When V$_8$Mn$_2$Co (No. 12) is calculated with r2SCAN meta-GGA, the volume of the unit cell is 271.0 Å³, the number of atoms in the cell is 22 and the volume per atom is 12.32 Å³.
When ordered Mg$_2$Si$_{0.5}$Ge$_{0.5}$ (No. 166) is calculated with PET-OMAD-S (machine-learned potential), the volume of the unit cell (hexagonal axes) is 382.3 Å³ and the number of atoms in the cell is 18.
We ran PET-OMAD-S (machine-learned potential) on Tl$_2$PtBr$_2$Cl$_4$ (No. 139) and found that its volume of the unit cell is 475.4 Å³ and its number of formula units Z is 2.
When C$_7$H$_8$N$_2$OS (No. 14) is calculated with r²SCAN+rVV10, the volume of the unit cell (Z = 4) is 741.0 Å³.
We ran B3LYP on calcium stannate (CaSnO$_3$) (No. 62) and found that its volume of the unit cell (20 atoms) is 253.0 Å³.
We ran r2SCAN meta-GGA on ScIrO$_4$ (No. 14) and found that its volume of the unit cell is 266.8 Å³ and its number of formula units Z is 4.
We ran PBE+D3(BJ) on ordered Nb$_{0.5}$Ta$_{0.5}$SSe (No. 156) and found that its volume of the unit cell is 120.1 Å³ and its number of atoms in the cell is 6.
We ran DFT (PBEsol) on RbTlSiSe$_3$ (No. 1) and found that its volume of the unit cell (Z = 2) is 366.0 Å³ and its volume per atom is 30.50 Å³.
When CuAl$_3$ (No. 164) is calculated with PBE+D3(BJ), the volume of the unit cell (Z = 1) is 58.01 Å³ and the volume per atom is 14.50 Å³.
We ran DFT (PBEsol) on ordered Cu$_3$Se$_{1.5}$S$_{0.5}$ (No. 146) and found that its volume of the unit cell (hexagonal axes, 30 atoms) is 472.9 Å³.
We ran r2SCAN meta-GGA on LiAc$_2$RuO$_6$ (No. 14) and found that its volume of the unit cell is 252.8 Å³ and its number of formula units Z is 2.
We ran r2SCAN meta-GGA on Li$_3$MgTaO$_5$ (No. 2) and found that its volume of the unit cell (20 atoms) is 185.6 Å³.
We ran DFT (PBEsol) on In$_5$Bi$_3$S$_3$ (No. 25) and found that its volume of the unit cell (11 atoms) is 382.7 Å³.
We ran r2SCAN meta-GGA on MgZrPdCu (F-43m) and found that its volume of the unit cell (16 atoms) is 268.0 Å³.
When Mg$_3$ZnGe$_2$O$_8$ (No. 166) is calculated with DFT (PBEsol), the volume of the unit cell (hexagonal axes) is 426.2 Å³ and the number of formula units Z is 3.
We ran r2SCAN meta-GGA on Mg2Al2O5 (P-1) and found that its volume of the unit cell (Z = 4) is 340.9 Å³.
When Sr$_3$Zn$_2$O$_5$ (No. 71) is calculated with DFT (PBEsol), the volume of the unit cell is 284.5 Å³ and the number of atoms in the cell is 20.
When Au$_2$Ge (No. 60) is calculated with r2SCAN meta-GGA, the volume of the unit cell (24 atoms) is 453.4 Å³.
When NbCr$_2$B$_4$ (No. 71) is calculated with r2SCAN meta-GGA, the volume of the unit cell is 122.2 Å³ and the number of formula units Z is 2.
We ran PET-MAD-S 1.6 (machine-learned potential) on CaSF$_6$ (No. 12) and found that its volume of the unit cell (Z = 2) is 246.0 Å³ and its volume per atom is 15.37 Å³.
We ran HISS on Sn$_2$GePb$_5$ (No. 6) and found that its volume of the unit cell (8 atoms) is 293.2 Å³.
When Na2PtTe2 (Cmc21) is calculated with HSE06 hybrid DFT, the volume of the unit cell is 553.1 Å³ and the number of atoms in the cell is 20.
When RuFeTe4 (P2/m) is calculated with DFT (PBEsol), the volume of the unit cell is 128.8 Å³ and the number of formula units Z is 1.
When Ge$_3$TeSe$_2$ (No. 164) is calculated with DFT (PBEsol), the volume of the unit cell (Z = 2) is 296.4 Å³.
We ran MACE-MPA-0 (machine-learned potential) on ordered Na$_{0.5}$Li$_{0.5}$AlO$_2$ (No. 7) and found that its volume of the unit cell (16 atoms) is 189.8 Å³ and its volume per atom is 11.86 Å³.
We ran PET-OMat-S (machine-learned potential) on YZrP$_2$ (No. 166) and found that its volume of the unit cell (hexagonal axes, Z = 3) is 244.0 Å³.
We ran DFT (PBEsol) on ordered KYSe$_{1.5}$S$_{0.5}$ (No. 8) (remark: doubtful: it relaxed to a cell whose proportions differ from the given one's by over 8%) and found that its volume of the unit cell is 444.0 Å³ and its number of atoms in the cell is 16.
We ran DFT-LDA on InGeSb (No. 160) and found that its volume of the unit cell (hexagonal axes) is 229.6 Å³ and its number of formula units Z is 3.
When TiNb$_3$O$_4$ (No. 164) is calculated with r2SCAN meta-GGA, the volume of the unit cell (Z = 1) is 86.32 Å³.
When Ta$_2$O$_5$(CO$_2$) (No. 2) is calculated with r²SCAN+rVV10, the volume of the unit cell is 1134 Å³ and the number of formula units Z is 8.
We ran r²SCAN+rVV10 on GaTeI7 (Pc) and found that its volume of the unit cell (18 atoms) is 806.6 Å³ and its volume per atom is 44.81 Å³.
We ran DFT (PBEsol) on LaLiSTe (R-3m) and found that its volume of the unit cell (hexagonal axes, 24 atoms) is 641.3 Å³ and its volume per atom is 26.72 Å³.